| Compound | Symmetry | Functional | Remark | Result |
|---|---|---|---|---|
| CuFeTeO6 | P42nm | r²SCAN+U | - | calculated direct-gap volume deformation potential a$_{V}$ -5.20 eV; d(log moment)/d(log volume) 0.10; bulk modulus (K) 194 GPa |
| Ga2GeS4 | Cccm | r2SCAN | - | calculated direct-gap volume deformation potential a$_{V}$ -0.22 eV; bulk modulus (K) 45.3 GPa |
| Pr$_{2}$(C$_{2}$O$_{4}$)$_{3}$·6H$_{2}$O | #2 | r²SCAN+rVV10 | 4f levels left out | calculated direct-gap volume deformation potential a$_{V}$ 0.35 eV; bulk modulus (K) 26.9 GPa |
| C5H11KO8S | P21 | r²SCAN+rVV10 | - | calculated direct-gap volume deformation potential a$_{V}$ -4.09 eV; bulk modulus (K) 25.9 GPa |